First-principles data

Crystal	Space group	Theory	Result
Ga3PAs2	Cm	PET-OMat-S (machine-learned potential)	conventional cell volume 547.0 Å³; number of formula units Z 4; volume per atom 22.79 Å³
LaLuY2O6	R3	HSE06	conventional cell volume (hexagonal axes, Z = 3) 446.4 Å³; volume per atom 14.88 Å³